Simulation summary

We ran r2SCAN meta-GGA on Hf2VRh [P4/mmm] and found that its elastic constant (C11) is 179 GPa, its elastic constant (C12) is 133 GPa, its elastic constant (C13) is 107 GPa, its elastic constant (C33) is 239 GPa, its elastic constant (C44) is 60.8 GPa and its elastic constant (C66) is 72.2 GPa.
When C28H24N2S2 [#2] is calculated with r²SCAN+rVV10, the elastic constant (C11) is 20.5 GPa, the elastic constant (C12) is 7.0 GPa, the elastic constant (C13) is 10.8 GPa, the elastic constant (C22) is 23.9 GPa, the elastic constant (C23) is 9.6 GPa and the elastic constant (C33) is 16.7 GPa.
We ran r2SCAN meta-GGA on Zr2Ba3O7 [#139] and found that its elastic constant (C11) is 260 GPa, its elastic constant (C12) is 67.4 GPa, its elastic constant (C13) is 73.7 GPa, its elastic constant (C33) is 225 GPa, its elastic constant (C44) is 55.0 GPa and its elastic constant (C66) is 74.0 GPa.
When GaLa2P [#63] is calculated with r²SCAN+rVV10, the elastic constant (C44) is 25.7 GPa, the elastic constant (C55) is 62.0 GPa and the elastic constant (C66) is 27.4 GPa.
When half-Heusler LiInSn [F-43m] is calculated with r2SCAN meta-GGA, the elastic constant (C11) is 60.9 GPa, the elastic constant (C12) is 29.8 GPa and the elastic constant (C44) is 32.9 GPa.
When Ni2FeV3P6O24 [#1] is calculated with r²SCAN+U, the elastic constant (C44) is 63.1 GPa, the elastic constant (C55) is 58.4 GPa, the elastic constant (C66) is 63.0 GPa, the elastic constant (C14) is 5.9 GPa, the elastic constant (C15) is -0.8 GPa and the elastic constant (C16) is -4.0 GPa.
When BiLaCaSrO6 [#7] is calculated with r2SCAN meta-GGA, the elastic constant (C11) is 193 GPa, the elastic constant (C12) is 93.2 GPa, the elastic constant (C13) is 78.0 GPa, the elastic constant (C22) is 201 GPa, the elastic constant (C23) is 75.5 GPa and the elastic constant (C33) is 185 GPa.
We ran r2SCAN meta-GGA on BaSr3Ga [C2/m] and found that its elastic constant (C46) is -1.5 GPa.